Within r2SCAN, VCo2Ge (#225) is found to have an average Bader charge of Co of -0.38 e, an average Bader charge of V of 1.04 e and an average Bader charge of Ge of -0.28 e. Sn2PtOsNb2 (#122) was studied in r2SCAN, where its average Bader charge of Nb equals 1.34 e, its average Bader charge of Os equals -1.60 e, its average Bader charge of Pt equals -1.76 e and its average Bader charge of Sn equals 0.33 e. Within r2SCAN+rVV10, SnKS4 (#14) is found to have an average Bader charge of K of 0.85 e, an average Bader charge of Sn of 1.64 e and an average Bader charge of S of -0.62 e. CsNaS (P4/nmm) was studied in r2SCAN+rVV10, where its average Bader charge of Cs equals 0.74 e, its average Bader charge of Na equals 0.82 e and its average Bader charge of S equals -1.56 e. Pd3NiZrHf2As4 (#6) was studied in r2SCAN, where its average Bader charge of Hf equals 1.74 e, its average Bader charge of Zr equals 1.62 e, its average Bader charge of Ni equals -0.16 e, its average Bader charge of Pd equals -0.46 e and its average Bader charge of As equals -0.89 e. CaSrGe2N4 (#82) was studied in r2SCAN, where its average Bader charge of Sr equals 1.49 e, its average Bader charge of Ca equals 1.51 e, its average Bader charge of Ge equals 1.99 e and its average Bader charge of N equals -1.74 e. Within r2SCAN, RbTlMgF6 (Imma) is found to have an average Bader charge of Rb of 0.94 e, an average Bader charge of Tl of 1.95 e, an average Bader charge of Mg of 1.79 e and an average Bader charge of F of -0.78 e. Within r2SCAN, AlGa4Zn3Ba2 (#115) is found to have an average Bader charge of Ba of 1.19 e, an average Bader charge of Zn of -0.25 e, an average Bader charge of Ga of -0.61 e and an average Bader charge of Al of 0.80 e. Within r2SCAN, MgLa8 (#139) is found to have an average Bader charge of La of 0.06 e and an average Bader charge of Mg of -0.48 e. Sc4Se3S (#65) was studied in r2SCAN, where its average Bader charge of Sc equals 1.59 e, its average Bader charge of Se equals -1.51 e and its average Bader charge of S equals -1.83 e. Ga2Fe2LaB (#123) was studied in r2SCAN, where its average Bader charge of La equals 1.43 e, its average Bader charge of Fe equals 0.08 e, its average Bader charge of Ga equals -0.40 e and its average Bader charge of B equals -0.80 e. C6H5ClN2O (P21/c) was studied in r2SCAN+rVV10, where its average Bader charge of C equals 0.47 e, its average Bader charge of H equals 0.26 e, its average Bader charge of O equals -1.24 e, its average Bader charge of N equals -1.33 e and its average Bader charge of Cl equals -0.22 e. C10H8Cl2Cu2N2 (#14) was studied in r2SCAN+rVV10, where its average Bader charge of N equals -1.31 e, its average Bader charge of H equals 0.09 e, its average Bader charge of Cu equals 0.67 e, its average Bader charge of C equals 0.19 e and its average Bader charge of Cl equals -0.67 e. FeAgCaF6 (#102) was studied in r2SCAN+U, where its average Bader charge of Ag equals 0.81 e, its average Bader charge of Ca equals 1.70 e, its average Bader charge of Fe equals 2.15 e and its average Bader charge of F equals -0.78 e. Within r2SCAN, Al2SiS (#122) is found to have an average Bader charge of Al of 2.02 e, an average Bader charge of Si of -2.35 e and an average Bader charge of S of -1.70 e. GaAu3Cu4 (#71) was studied in r2SCAN, where its average Bader charge of Cu equals 0.23 e, its average Bader charge of Au equals -0.54 e and its average Bader charge of Ga equals 0.67 e.